Calculations on NiIr$_{2}$Ge$_{4}$ in C2/m, monoclinic with r2SCAN meta-GGA yield a product of resistivity and electron mean free path along the least favourable axis of 34.9 ×10⁻¹⁶ Ω m².
With r2SCAN meta-GGA, we obtain for La2Ir4AuSb3 in P-4m2 a product of resistivity and electron mean free path along the least favourable axis of 66.1 ×10⁻¹⁶ Ω m².
Calculations on PtIrSe$_{4}$ in P2/m, monoclinic with r²SCAN+rVV10 yield a product of resistivity and electron mean free path along the least favourable axis of 35.5 ×10⁻¹⁶ Ω m².
With r2SCAN meta-GGA, we obtain for Zr$_{2}$Rh$_{3}$Si in R-3m, rhombohedral a product of resistivity and electron mean free path along the least favourable axis of 17.1 ×10⁻¹⁶ Ω m².
With r2SCAN meta-GGA, we obtain for TiPd15Sn4 in P4/mmm a product of resistivity and electron mean free path along the least favourable axis of 69.9 ×10⁻¹⁶ Ω m².
Calculations on La$_{3}$Rh$_{2}$Ga$_{3}$ in C2/m, monoclinic with r2SCAN meta-GGA yield a product of resistivity and electron mean free path along the least favourable axis of 35.5 ×10⁻¹⁶ Ω m².
Calculations on Ag$_{4}$AuSn in Amm2, orthorhombic with r2SCAN meta-GGA yield a product of resistivity and electron mean free path along the least favourable axis of 16.3 ×10⁻¹⁶ Ω m².
Calculations on Y$_{3}$PdZn$_{3}$ in Imm2, orthorhombic with r2SCAN meta-GGA yield a product of resistivity and electron mean free path along the least favourable axis of 44.7 ×10⁻¹⁶ Ω m² and a degree of spin polarization of the current of -6 %.
With r2SCAN meta-GGA, we obtain for CeNi5 in P6/mmm a product of resistivity and electron mean free path along the least favourable axis of 15.8 ×10⁻¹⁶ Ω m² and a degree of spin polarization of the current of 17 %.
Calculations on BaAu2Zn3 in P6/mmm with r2SCAN meta-GGA yield a product of resistivity and electron mean free path along the least favourable axis of 20.5 ×10⁻¹⁶ Ω m².
Calculations on ZrTa$_{5}$Mo$_{6}$ in Immm, orthorhombic with r2SCAN meta-GGA yield a product of resistivity and electron mean free path along the least favourable axis of 8.35 ×10⁻¹⁶ Ω m².
With r2SCAN meta-GGA, we obtain for Ca$_{3}$Au$_{4}$Al$_{2}$ in C2/m, monoclinic a product of resistivity and electron mean free path along the least favourable axis of 26.7 ×10⁻¹⁶ Ω m².
Calculations on Sr$_{4}$NiRh$_{2}$C$_{5}$ in C2/m, monoclinic with r2SCAN meta-GGA yield a product of resistivity and electron mean free path along the least favourable axis of 250 ×10⁻¹⁶ Ω m².
Calculations on Sr$_{2}$Pd$_{4}$Zn$_{3}$Ga in P-4m2, tetragonal with r2SCAN meta-GGA yield a product of resistivity and electron mean free path along the least favourable axis of 26.9 ×10⁻¹⁶ Ω m².
Calculations on YFe$_{2}$Si$_{2}$B in P4/mmm, tetragonal with r2SCAN meta-GGA yield a product of resistivity and electron mean free path along the least favourable axis of 23.2 ×10⁻¹⁶ Ω m² and a degree of spin polarization of the current of 37 %.
Calculations on Ca$_{2}$CuZn in Amm2, orthorhombic with r2SCAN meta-GGA yield a product of resistivity and electron mean free path along the least favourable axis of 22.8 ×10⁻¹⁶ Ω m².
Calculations on Ca$_{2}$MgNiGa$_{6}$ in P-3m1, trigonal with r2SCAN meta-GGA yield a product of resistivity and electron mean free path along the least favourable axis of 19.5 ×10⁻¹⁶ Ω m².
With r2SCAN meta-GGA, we obtain for La$_{2}$Y$_{2}$In$_{3}$ in Cmmm, orthorhombic a product of resistivity and electron mean free path along the least favourable axis of 123 ×10⁻¹⁶ Ω m².
Calculations on SrNb$_{4}$O$_{6}$ in P4/mmm, tetragonal with r2SCAN meta-GGA yield a product of resistivity and electron mean free path along the least favourable axis of 24.3 ×10⁻¹⁶ Ω m².
With r2SCAN meta-GGA, we obtain for Sc$_{5}$GeSe$_{5}$ in C2/m, monoclinic a product of resistivity and electron mean free path along the least favourable axis of 40.4 ×10⁻¹⁶ Ω m².
Calculations on La$_{3}$Ni$_{3}$Ge$_{2}$ in Cmcm, orthorhombic with r2SCAN meta-GGA yield a product of resistivity and electron mean free path along the least favourable axis of 48.4 ×10⁻¹⁶ Ω m².
Calculations on Ta$_{4}$MoFe$_{3}$ in Pmmm, orthorhombic with r2SCAN meta-GGA yield a product of resistivity and electron mean free path along the least favourable axis of 16.8 ×10⁻¹⁶ Ω m².
Calculations on Sc$_{2}$In$_{2}$S in R-3m, rhombohedral with r2SCAN meta-GGA yield a product of resistivity and electron mean free path along the least favourable axis of 24.5 ×10⁻¹⁶ Ω m².
With r2SCAN meta-GGA, we obtain for IrPdP in P4/nmm, tetragonal a product of resistivity and electron mean free path along the least favourable axis of 35.5 ×10⁻¹⁶ Ω m².